r²SCAN run on VWB2 (No. 26) (remark: metallic, and in good metals electrons carry most of the heat) finished: bulk over shear modulus = 1.46, longitudinal sound speed = 7.54 km/s, transverse sound speed = 4.51 km/s, mean sound speed = 4.99 km/s, Debye temperature = 697 K, minimum lattice thermal conductivity = 2.0 W/(m K)
r²SCAN run on Ba3TeO6 (R-3) finished: energy above hull = 17 meV/atom, cohesive energy = 5.02 eV/atom, density = 6.18 g/cm³, formation energy with spin-orbit coupling = -2.474 eV/atom
r²SCAN+rVV10 run on CaHfBi2 (No. 160) finished: states at Fermi level with spin-orbit coupling = 0.28 per eV per atom
r²SCAN run on Mg8RuIn2 (No. 71) finished: states at the Fermi level = 0.40 per eV per atom
r²SCAN run on EuAl (No. 59) finished: shear modulus = 25.1 GPa, Young's modulus = 61.8 GPa, Poisson ratio = 0.23, density = 5.51 g/cm³, hydrostatic bulk modulus = 38.5 GPa, universal anisotropy index = 0.23
r²SCAN + SOC run on La11Y5O24 (No. 5), hole-type charge carriers finished: Seebeck coefficient at 900 K (doping 1e+18 per cm³) = 772 μV/K, Seebeck coefficient at 900 K (doping 1e+19 per cm³) = 574 μV/K, Seebeck coefficient at 900 K (doping 1e+20 per cm³) = 377 μV/K, Seebeck coefficient at 900 K (doping 1e+21 per cm³) = 190 μV/K
r²SCAN run on Sr2ZnCoO2Se2 (No. 156), absolute temperature 300 K finished: median speed (heat carriers along the best direction) = 1.5 km/s, median lifetime (heat carriers along the best direction) = 9.0 ps
r²SCAN run on YMn6Sn6 (P6/mmm) finished: log moment slope with log volume = 0.75, hydrostatic bulk modulus = 57.1 GPa
HISS run on CrB-type ZrSi, ε = +2.4% along [010], all other strain components zero finished: density of states within about 0.2 eV of the Fermi level = 0.209 states/eV per atom, mean Fermi velocity = 6.212 10⁵ m/s, energy relative to the unstrained cell = 10.89 meV/atom, uniaxial stress, positive in tension = 8.130 GPa
r²SCAN run on Co2GaGe2 (No. 164) finished: resistivity times mean free path along worst axis = 29.9 ×10⁻¹⁶ Ω m²
r²SCAN run on CaPd7 (Fm-3m) finished: elastic constant (C11) = 176 GPa, elastic constant (C12) = 131 GPa, elastic constant (C44) = 61.3 GPa
r²SCAN run on TiPd6In(101) (No. 123), terminated by 2 Pd over TiPd finished: work function = 4.34 eV
GGA-PBEsol run on Mg2PbZnS4 (No. 156), at the lattice parameters of Mg2HgZnS4 finished: electron effective mass = 0.60 m_e
r²SCAN run on SnMo6Se8 (No. 148) finished: plasma frequency = 1.26 eV, rms Fermi velocity = 1.81 ×10⁵ m/s, resistivity times mean free path = 60.4 ×10⁻¹⁶ Ω m², lowest plasma frequency = 1.17 eV, highest plasma frequency = 1.42 eV, resistivity times mean free path along best axis = 49.7 ×10⁻¹⁶ Ω m²
r²SCAN run on PtAl3 (No. 11) finished: mean Bader charge (Pt) = -4.45 e, mean Bader charge (Al) = 1.48 e
r²SCAN run on LaYS3 (P21/m), at 300 K finished: lattice thermal conductivity (a) = 1.1 W/(m K), lattice thermal conductivity (b) = 2.7 W/(m K), lattice thermal conductivity (c) = 1.4 W/(m K)
HISS run on Pd2Se3, neutral Se-on-Pd antisite defect in a sheet, 20-site supercell finished: electron affinity = 4.37 eV
r²SCAN+rVV10 run on NiAlF6 (No. 12) finished: lowest optical phonon at the zone centre (negative if imaginary) = 137.3 cm⁻¹
r²SCAN run on TiCr2Co9 (R3m) finished: nearest neighbours (Co–Co) = 2.43 Å, nearest neighbours (Cr–Co) = 2.47 Å, nearest neighbours (Ti–Co) = 2.51 Å
r²SCAN with HSE06 band edges run on MgSeO4 (Pnma), N on O's site, site 4c at 0.12 0.25 0.79 (remark: further charges may be stable) finished: zero phonon line (electron capture at charge 0) = 2.91 eV, relaxation energy (electron capture at charge 0) = 2.87 eV
r²SCAN run on CuSbSe (No. 62) finished: absorption of a small sphere in water (400 to 700 nm) = 11 μm²/μm³, absorption of a small sphere in water (700 to 1350 nm) = 3.4 μm²/μm³
r²SCAN with the coupling to phonons run on Sc2SbTe (No. 194) finished: Sommerfeld coefficient γ in r2SCAN = 7.92 mJ/(mol K²)
r²SCAN run on MoRh2Ir (No. 38) finished: states at Fermi level with spin-orbit coupling = 0.74 per eV per atom
GGA-PBEsol run on InGa2Al2Sb5 (I-4m2) finished: lowest optical phonon at the zone centre (negative if imaginary) = 36.61 cm⁻¹